First-principles data

orthorhombic AsCsF2O (space group P2_12_12_1), temperature: 300 by DFT-r2SCAN → LTC in the direction of easiest heat flow at 300 K from the phonon Boltzmann equation at the r2SCAN level 1.08 W/(m·K), isotopically pure average lattice thermal conductivity at 300 K (r2SCAN, BTE) 0.81 W/(m·K), four-phonon scattering fraction for heat-carrying modes at 300 K from the Boltzmann transport equation with r2SCAN 17.8 %, cutoff MFP giving half of the total lattice thermal conductivity at 300 K by the BTE with the r2SCAN meta-GGA 2.9 nm, lattice thermal conductivity along the a axis at 300 K from the Boltzmann transport equation with r2SCAN 0.45 W/(m·K), lattice contribution to the thermal conductivity along b at 300 K (Boltzmann transport, r2SCAN meta-GGA) 1.08 W/(m·K)